Calculated properties

Q: What does r2SCAN with independent particles and HSE06's gap, at 589 nm give for YGeSiH4BrF2 [P2/m]?
A: The birefringence at 589 nm, if that lies below the direct gap is 0.370 and the refractive index at 589 nm, if that lies below the direct gap is 1.91.